DFT results

We ran r2SCAN+rVV10 on CsSnI3 [Pnma] and found that its number of electrons in occupied 5p states per Cs atom is 6.0, its Cs 5p-band center vs. VBM (occupied states) is -8.89 eV, its number of electrons in occupied 5s states per Sn atom is 1.9, its Sn 5s-band center vs. VBM (occupied states) is -6.42 eV, its number of electrons in occupied 5p states per Sn atom is 1.7 and its number of electrons in occupied 5p states per I atom is 5.4.

We ran r²SCAN on Pd9Ta2V [P4/mmm] and found that its number of electrons in occupied 5d states per Ta atom is 3.7, its tantalum 5d band centre (filled states only, Fermi level at zero) is -3.99 eV, its number of electrons in occupied 3d states per V atom is 3.6, its vanadium 3d band centre (filled states only, Fermi level at zero) is -1.76 eV, its number of electrons in occupied 4d states per Pd atom is 9.2 and its palladium 4d band centre (filled states only, Fermi level at zero) is -3.96 eV.

We ran r2SCAN+rVV10 on CsLaS4Si [P2_1/m] and found that its number of electrons in occupied 3p states per S atom is 4.8 and its S 3p-band center vs. VBM (occupied states) is -1.70 eV.

When GaPd9Ta2 [P4/mmm] is calculated with r²SCAN, the number of electrons in occupied 4p states per Ga atom is 2.1 and the gallium 4p band centre (filled states only, Fermi level at zero) is -4.13 eV.

When CuAg5Zn2 [Amm2] is calculated with r²SCAN, the number of electrons in occupied 3d states per Cu atom is 9.8, the copper 3d band centre (filled states only, Fermi level at zero) is -2.63 eV, the number of electrons in occupied 4d states per Ag atom is 9.9, the silver 4d band centre (filled states only, Fermi level at zero) is -5.13 eV, the number of electrons in occupied 3d states per Zn atom is 10 and the zinc 3d band centre (filled states only, Fermi level at zero) is -7.70 eV.

We ran r2SCAN+rVV10 on I4Rb2Se [I4/mmm] and found that its number of electrons in occupied 4p states per Rb atom is 6.0, its Rb 4p-band center vs. VBM (occupied states) is -10.24 eV, its number of electrons in occupied 4p states per Se atom is 4.0, its Se 4p-band center vs. VBM (occupied states) is -2.58 eV, its number of electrons in occupied 5p states per I atom is 5.4 and its I 5p-band center vs. VBM (occupied states) is -1.56 eV.

When CoSiF6·6H2O [P-1] is calculated with r2SCAN+U+rVV10, the number of electrons in occupied 3d states per Co atom is 7.2, the Co 3d-band center vs. VBM (occupied states) is -1.91 eV, the number of electrons in occupied 1s states per H atom is 0.3, the H 1s-band center vs. VBM (occupied states) is -7.84 eV, the number of electrons in occupied 3p states per Si atom is 0.6 and the Si 3p-band center vs. VBM (occupied states) is -6.60 eV.

When CuCo4InSe8 [F-43m] is calculated with r²SCAN, the number of electrons in occupied 5p states per In atom is 1.6, the number of electrons in occupied 4p states per Se atom is 4.5 and the Se 4p-band center vs. VBM (occupied states) is -3.67 eV.